First-principles data

[PET-MAD-S 1.6+D3(BJ) (machine-learned potential)] C6H22Cl4N2Sn (P-1): volume of the unit cell = 361.0 Å³, number of atoms in the cell = 35
[DFT (PBE)] K2MgSn (P63/mmc): volume of the unit cell = 302.8 Å³, number of atoms in the cell = 8
[rev-vdW-DF2] Sc3AlO (P63/mmc): volume of the unit cell = 169.3 Å³, number of atoms in the cell = 10
[r2SCAN+rVV10] BaIn2Ge2As2 (Cmcm): volume of the unit cell (28 atoms) = 785.1 Å³, volume per atom = 28.04 Å³
[DFT (PBEsol)] Y2CN2O2 (P63/mmc): volume of the unit cell (Z = 2) = 191.3 Å³
[HISS] TiHfGaAl (Pmmm): volume of the unit cell = 68.50 Å³, number of atoms in the cell = 4
[DFT (r2SCAN)] HfNb3C2P2 (P3m1): volume of the unit cell = 111.7 Å³, number of atoms in the cell = 8, volume per atom = 13.97 Å³
[r2SCAN+U] Co4O3(AsO4)2 (P-1): volume of the unit cell (Z = 1) = 177.0 Å³
[optB88-vdW] ordered NiSi0.25Ge0.75 (Pm): volume of the unit cell (8 atoms) = 109.3 Å³, volume per atom = 13.66 Å³
[hybrid DFT (HSE06)] MgZnHg2SeTe3 (Pm): volume of the unit cell = 251.6 Å³, number of formula units Z = 1
[r2SCAN+rVV10] Na2CeThSe4 (P2/m): volume of the unit cell (Z = 1) = 214.5 Å³
[DFT (PBE)] α-Li2O: volume of the unit cell = 99.55 Å³, number of formula units Z = 4
[r2SCAN+rVV10] La2CBr (R-3m): volume of the unit cell (hexagonal axes) = 296.2 Å³, number of atoms in the cell = 12, volume per atom = 24.68 Å³
[MACE-MPA-0+D3(BJ) (machine-learned potential)] CaPbCdO2I2 (Cm): volume of the unit cell (Z = 2) = 343.5 Å³
[DFT (r2SCAN)] Mo3Ge (P63/mmc): volume of the unit cell (Z = 2) = 121.9 Å³
[DFT (r2SCAN)] Pt5Si2 (C2/c): volume of the unit cell = 424.3 Å³, number of atoms in the cell = 28
[r2SCAN+rVV10] CoNi3Si4 (Pm): volume of the unit cell = 93.75 Å³, number of atoms in the cell = 8, volume per atom = 11.72 Å³
[DFT (r2SCAN)] BaCa4Bi2O2 (Pmm2): volume of the unit cell (Z = 1) = 238.4 Å³, volume per atom = 26.48 Å³
[r2SCAN+D4] alpha-Sn (Fd-3m): volume of the unit cell = 280.2 Å³, number of atoms in the cell = 8
[EAM (force field)] L12 PtCu3: volume of the unit cell (Z = 1) = 47.19 Å³
[DFT (r2SCAN)] Y5Ru2Bi (I4/mcm): volume of the unit cell = 826.2 Å³, number of formula units Z = 4, volume per atom = 25.82 Å³
[AM05] Cs2SF4Cl2 (I4/m): volume of the unit cell = 516.5 Å³, number of formula units Z = 2, volume per atom = 28.70 Å³
[r2SCAN+rVV10] CuInTiTe3 (P21/m): volume of the unit cell = 313.4 Å³, number of formula units Z = 2
[DFT (r2SCAN)] TiVSi (Pnma): volume of the unit cell (12 atoms) = 171.7 Å³